Simulation summary

[r2SCAN+D3(BJ)] Cd6 La1 Y1 [P4/mmm, #123]: conventional cell volume = 186.3 Å³, number of formula units Z = 1